First-principles data

| compound | space group | method | result |
|---|---|---|---|
| C16H11NO | P-1, no. 2 | r2SCAN+rVV10 | electron occupation of the 2p subshell per nitrogen atom 3.5; VBM-referenced center of mass of the occupied N 2p partial DOS -4.07 eV |
| AlYSi | I41md, no. 109 | r2SCAN meta-GGA | electron occupation of the 4d subshell per yttrium atom 2.3; Y 4d-band center vs. EF (occupied states) -2.52 eV; electron occupation of the 3p subshell per aluminum atom 2.2; Al 3p-band center vs. EF (occupied states) -4.05 eV; electron occupation of the 3p subshell per silicon atom 3.1; Si 3p-band center vs. EF (occupied states) -3.71 eV |
| K2Co(SeO4)2·6H2O | P21/c | r2SCAN+U | electron occupation of the 3p subshell per potassium atom 6.0; VBM-referenced center of mass of the occupied K 3p partial DOS -11.76 eV; electron occupation of the 3d subshell per cobalt atom 7.2; VBM-referenced center of mass of the occupied Co 3d partial DOS -1.90 eV; electron occupation of the 1s subshell per hydrogen atom 0.4; VBM-referenced center of mass of the occupied H 1s partial DOS -7.48 eV |
| RhPtBi6 | C2/m | r2SCAN+rVV10 | electron occupation of the 4d subshell per rhodium atom 8.4; Rh 4d-band center vs. EF (occupied states) -2.78 eV; electron occupation of the 5d subshell per platinum atom 9.0; Pt 5d-band center vs. EF (occupied states) -3.91 eV; electron occupation of the 6s subshell per bismuth atom 1.8; Bi 6s-band center vs. EF (occupied states) -11.23 eV |